Computed values

CaZn₅Ga₂ (Immm) by DFT (r2SCAN) -> energy above hull 57 meV/atom, cohesive energy 2.13 eV/atom, states at Fermi level 0.22 per eV per atom, unenhanced Sommerfeld coefficient 4.08 mJ/(mol K²), density 6.05 g/cm³